Computed values

Tl2HfBr2Cl4 (space group C2/m, No. 12) was studied in r2SCAN+rVV10, where its main component Vzz of the EFG tensor at Tl equals 3.28 ×10²¹ V/m², its η of the EFG at Tl equals 0.34, its main component Vzz of the EFG tensor at Hf equals 12.4 ×10²¹ V/m², its η of the EFG at Hf equals 0.08, its Hf quadrupolar coupling constant CQ (absolute value) equals 1007 MHz and its maximum hafnium nuclear quadrupole resonance (NQR) frequency equals 216 MHz.
Within r²SCAN, Ba2MgIn2 (space group C2/m, No. 12) is found to have a main component Vzz of the EFG tensor at Mg of 0.52 ×10²¹ V/m², a η of the EFG at Mg of 0.53, a Mg quadrupolar coupling constant CQ (absolute value) of 2.49 MHz and a maximum magnesium nuclear quadrupole resonance (NQR) frequency of 0.711 MHz.
CsInNpBr6 (space group P312, No. 149) was studied in r2SCAN+U, where its main component Vzz of the EFG tensor at Cs equals 0.088 ×10²¹ V/m², its η of the EFG at Cs equals 0.00, its Cs quadrupolar coupling constant CQ (absolute value) equals 0.0073 MHz, its maximum cesium nuclear quadrupole resonance (NQR) frequency equals 0.0016 MHz, its main component Vzz of the EFG tensor at In equals 1.59 ×10²¹ V/m² and its η of the EFG at In equals 0.00.
Sc3Cu2Zn7 (space group R-3m, No. 166) was studied in r²SCAN, where its main component Vzz of the EFG tensor at Cu equals -1.44 ×10²¹ V/m², its η of the EFG at Cu equals 0.00, its Cu quadrupolar coupling constant CQ (absolute value) equals 7.67 MHz and its maximum copper nuclear quadrupole resonance (NQR) frequency equals 3.84 MHz.
Mn5Pt6Al (space group Cmmm, No. 65) was studied in r²SCAN, where its main component Vzz of the EFG tensor at Al equals 0.41 ×10²¹ V/m², its η of the EFG at Al equals 0.52, its Al quadrupolar coupling constant CQ (absolute value) equals 1.44 MHz and its maximum aluminum nuclear quadrupole resonance (NQR) frequency equals 0.412 MHz.
MgAu6Al5 (space group Cmmm, No. 65) was studied in r²SCAN, where its main component Vzz of the EFG tensor at Mg equals -0.18 ×10²¹ V/m², its η of the EFG at Mg equals 0.44, its Mg quadrupolar coupling constant CQ (absolute value) equals 0.887 MHz and its maximum magnesium nuclear quadrupole resonance (NQR) frequency equals 0.257 MHz.
Ca2MgSbO6 (space group P2_1/c, No. 14) was studied in r²SCAN, where its main component Vzz of the EFG tensor at Ca equals -1.88 ×10²¹ V/m², its η of the EFG at Ca equals 0.24, its Ca quadrupolar coupling constant CQ (absolute value) equals 1.86 MHz, its maximum calcium nuclear quadrupole resonance (NQR) frequency equals 0.395 MHz, its main component Vzz of the EFG tensor at Mg equals 0.44 ×10²¹ V/m² and its η of the EFG at Mg equals 0.98.
Within r²SCAN, ScRh2Sb (space group I4/mmm, No. 139) is found to have a main component Vzz of the EFG tensor at Sc of -1.58 ×10²¹ V/m², a η of the EFG at Sc of 0.00, a Sc quadrupolar coupling constant CQ (absolute value) of 8.40 MHz, a maximum scandium nuclear quadrupole resonance (NQR) frequency of 1.80 MHz, a main component Vzz of the EFG tensor at Rh of -3.12 ×10²¹ V/m² and a η of the EFG at Rh of 0.00.
Within r2SCAN+rVV10, CsRbMoSe4 (space group P2_1/m, No. 11) is found to have a main component Vzz of the EFG tensor at Cs of -2.35 ×10²¹ V/m², a η of the EFG at Cs of 0.82, a Cs quadrupolar coupling constant CQ (absolute value) of 0.195 MHz, a maximum cesium nuclear quadrupole resonance (NQR) frequency of 0.039 MHz, a main component Vzz of the EFG tensor at Rb of 2.50 ×10²¹ V/m² and a η of the EFG at Rb of 0.74.
barium manganese fluoride (BaMnF4) (space group Cmc2_1, No. 36) was studied in r2SCAN+U, where its main component Vzz of the EFG tensor at Ba equals 13.9 ×10²¹ V/m², its η of the EFG at Ba equals 0.28, its Ba quadrupolar coupling constant CQ (absolute value) equals 79.6 MHz, its maximum barium nuclear quadrupole resonance (NQR) frequency equals 40.3 MHz, its main component Vzz of the EFG tensor at Mn equals -1.27 ×10²¹ V/m² and its η of the EFG at Mn equals 0.25.
Within r²SCAN, YMoN3 (space group P2_1/m, No. 11) is found to have a main component Vzz of the EFG tensor at Y of 12.7 ×10²¹ V/m², a η of the EFG at Y of 0.08, a main component Vzz of the EFG tensor at Mo of 11.1 ×10²¹ V/m², a η of the EFG at Mo of 0.28, a Mo quadrupolar coupling constant CQ (absolute value) of 5.92 MHz and a maximum molybdenum nuclear quadrupole resonance (NQR) frequency of 1.75 MHz.
Hf3Zr2Ge4 (space group P2_1/c, No. 14) was studied in r²SCAN, where its main component Vzz of the EFG tensor at Zr equals 3.54 ×10²¹ V/m², its η of the EFG at Zr equals 0.32, its Zr quadrupolar coupling constant CQ (absolute value) equals 15.1 MHz and its maximum zirconium nuclear quadrupole resonance (NQR) frequency equals 4.44 MHz.
In3O3(PO4) (space group R3m, No. 160) was studied in r²SCAN, where its main component Vzz of the EFG tensor at In equals -14.3 ×10²¹ V/m², its η of the EFG at In equals 0.46, its In quadrupolar coupling constant CQ (absolute value) equals 267 MHz, its maximum indium nuclear quadrupole resonance (NQR) frequency equals 43.7 MHz, its main component Vzz of the EFG tensor at P equals 1.44 ×10²¹ V/m² and its η of the EFG at P equals 0.00.
NaBi2USe6 (space group R3, No. 146) was studied in r2SCAN+rVV10, where its main component Vzz of the EFG tensor at Na equals 0.198 ×10²¹ V/m², its η of the EFG at Na equals 0.00, its Na quadrupolar coupling constant CQ (absolute value) equals 0.499 MHz and its maximum sodium nuclear quadrupole resonance (NQR) frequency equals 0.250 MHz.
Ca3Mn2WO9 (space group P2_1/c, No. 14) was studied in r2SCAN+U, where its main component Vzz of the EFG tensor at W equals -12.8 ×10²¹ V/m² and its η of the EFG at W equals 0.90.
Sc4C2S (space group Cmcm) was studied in r²SCAN, where its main component Vzz of the EFG tensor at C equals 0.38 ×10²¹ V/m², its η of the EFG at C equals 0.31, its main component Vzz of the EFG tensor at S equals -2.98 ×10²¹ V/m², its η of the EFG at S equals 0.67, its S quadrupolar coupling constant CQ (absolute value) equals 5.00 MHz and its maximum sulfur nuclear quadrupole resonance (NQR) frequency equals 2.68 MHz.